Simulation summary

r2SCAN, with independent particles run on TbNb6Sn6 (space group P6/mmm) finished: film's extinction coefficient k at 365 nm = 2.51, film's refractive index n at 365 nm = 2.90
r2SCAN with the gap of HSE06, with independent particles run on Sr3V3Sb2O14 (space group P-1) finished: film's extinction coefficient k at 365 nm = 0.16, film's refractive index n at 365 nm = 2.34
r2SCAN, with independent particles run on Pr2NiSn6 (space group Amm2) finished: film's extinction coefficient k at 365 nm = 2.99, film's refractive index n at 365 nm = 2.62